DFT results

formula  symmetry  functional  result
Cs2H2S  I4/mmm  DFT-r2SCAN  unit-cell volume 273.5 Å³; number of atoms in the cell 10
La5Pd2Ge2  Cmce  DFT-r2SCAN  cell volume V (36 atoms) 1002 Å³; volume per atom 27.82 Å³